* Cr₂O₄P₂Th₃ (space group I4/mmm): DFT (r2SCAN) unit-cell volume 352.4 Å³, number of formula units Z 2
* zinc metagermanate ilmenite: DFT-PBEsol unit-cell volume (hexagonal axes) 298.2 Å³, number of atoms in the cell 30
* Cs₅CuO₂Te (space group P4/mmm): r2SCAN+D3(BJ)-ATM unit-cell volume 334.6 Å³, number of atoms in the cell 9, volume per atom 37.18 Å³
* MoO₄Zn₂ (space group P4₁22): DFT (r2SCAN) unit-cell volume 303.2 Å³, number of atoms in the cell 28